First-principles data

| formula | theory | result |
|---|---|---|
| dimer-reconstructed HO–Si(NH)–O–Si–OH surface (strain: −1%) | VASP (PBE, initial state) | ΔBE(O 1s) 0.32 eV; Si 2p core-level shift of the left atom 0.95 eV; Si 2p core-level shift of the right atom 0.94 eV |
| H2N–Si–O–Si(O)(O)–H dimers at +1% strain | VASP (PBE, initial state) | ΔBE(O 1s) -0.22 eV; Si 2p core-level shift of the right atom 1.34 eV |